Calculated properties

crystal  method  remark  n(633 nm)
amorphous IGO (In:Ga = 56:44)  r2SCAN with HSE06's shift  a learned potential made the glass  2.048